Crystal; Space group; Method; Y 4d PDOS at EF (states/eV/Y atom); Zr 4d PDOS at EF (states/eV/Zr atom); Au 5d PDOS at EF (states/eV/Au atom)
YZrAu; P21/m; r2SCAN; 0.87; 1.02; 0.062